Simulation summary

* monoclinic Ba₂O₆WY (C2/m): r2SCAN+U ρ_calc 7.15 g/cm^3
* Hf4BN2 (R-3m): r²SCAN ρ_calc 12.78 g/cm^3, E_compound − E_competing phases 70 meV atom⁻¹, energy of cohesion 7.21 eV per atom, density of states at the Fermi level 0.36 per eV per atom
* trigonal B₄Ga₂N₃P₃ (P3m1): r²SCAN ρ_calc 3.930 g/cm^3, average nearest-neighbor distance 1.784 Å, lattice constant a 2.907 Å, c 18.34 Å, mean radius of the first coordination shell around the boron site 1.743 Å
* hexagonal calcium metal (P6₃/mmc): r²SCAN ρ_calc 1.54 g/cm^3; vs experimental value: Ca (fcc, Fm-3m): density = 1.53 g/cm³ (291 K, X-ray)
* trigonal Ca₃Se₂Te (P-3m1): r2SCAN+rVV10 ρ_calc 4.05 g/cm^3, E_compound − E_competing phases 18 meV atom⁻¹, energy of cohesion 4.61 eV per atom
* a-Hf₂₄.₉Si₉.₇O₅₈.₃N₇.₂: r2SCAN+rVV10 (remark: a learned potential made the glass) volumetric mass density 7.625 g/cm^3, Young's modulus E 140.364 GPa, mean cation coordination number 5.620, mean nearest-neighbour bond distance 2.021 Å, energy of formation from the elements -3.256 eV per atom
* hexagonal B₆Y₂Zr (P6/mmm): r²SCAN ρ_calc 5.38 g/cm^3, E_compound − E_competing phases 5 meV atom⁻¹, energy of cohesion 6.44 eV per atom, density of states at the Fermi level 0.26 per eV per atom
* Ni2RuRe3O11F (P-1): r²SCAN ρ_calc 8.63 g/cm^3, E_compound − E_competing phases 66 meV atom⁻¹, energy of cohesion 5.46 eV per atom, density of states at the Fermi level 0.19 per eV per atom
* monoclinic MgO₄Zn₃ (Cm): r²SCAN ρ_calc 4.99 g/cm^3, E_compound − E_competing phases 25 meV atom⁻¹, energy of cohesion 4.11 eV per atom
* tetragonal Ag₄Ba₂In₃Mg (P-4m2): r²SCAN ρ_calc 6.63 g/cm^3
* YMnSi (Pnma): r²SCAN ρ_calc 4.96 g/cm^3, E_compound − E_competing phases 16 meV atom⁻¹, energy of cohesion 4.66 eV per atom, density of states at the Fermi level 0.79 per eV per atom
* orthorhombic Al₁₂FeMn (Amm2): r²SCAN ρ_calc 3.47 g/cm^3, E_compound − E_competing phases 8 meV atom⁻¹, energy of cohesion 3.77 eV per atom, density of states at the Fermi level 0.24 per eV per atom
* triclinic C₁₀InN₂₀Zn₉ (P1), no spin: r²SCAN ρ_calc 3.42 g/cm^3
* rhombohedral GeRh₃Sm₂ (R-3m): r²SCAN ρ_calc 10.44 g/cm^3, E_compound − E_competing phases -14 meV atom⁻¹, density of states at the Fermi level 0.52 per eV per atom
* trigonal Fe₅Pd (P-3m1): r²SCAN ρ_calc 8.53 g/cm^3, E_compound − E_competing phases 35 meV atom⁻¹, energy of cohesion 4.58 eV per atom, density of states at the Fermi level 0.40 per eV per atom
* triclinic Cu₅InSe₄ (P1): r2SCAN+rVV10 ρ_calc 6.35 g/cm^3, E_compound − E_competing phases 52 meV atom⁻¹, energy of cohesion 3.67 eV per atom